Simulation summary

Crystal & Symmetry & Theory & Result \\
\hline
Y$_2$Fe$_2$C$_3$ & C2/m & r²SCAN & energy above hull 103 meV/atom; cohesive energy 6.00 eV/atom; states at Fermi level 0.40 per eV per atom; unenhanced Sommerfeld coefficient 6.58 mJ/(mol K²); density 5.86 g/cm³ \\
BaAgBi & P6$_3$/mmc & r2SCAN+rVV10 & energy above hull 0.0 meV/atom; cohesive energy 3.44 eV/atom; states at Fermi level 0.004 per eV per atom; unenhanced Sommerfeld coefficient 0.027 mJ/(mol K²); density 7.69 g/cm³; formation energy with spin-orbit coupling -0.773 eV/atom \\